Simulation summary

## AlB2-type YB2
DFT-PBEsol results
unit cell volume (Z = 1): 35.49 Å³

## CdPb5Te6 [C2/m]
DFT-r2SCAN results
cell volume (Z = 2): 811.5 Å³

## GaZn2AuBa [I4mm]
MACE-MPA-0 (machine-learned potential) results
conventional cell volume: 231.3 Å³
number of formula units Z: 2
volume per atom: 23.13 Å³

## ZrAlScSe5 [C2/m]
r2SCAN+rVV10 results
unit cell volume (32 atoms): 815.7 Å³
volume per atom: 25.49 Å³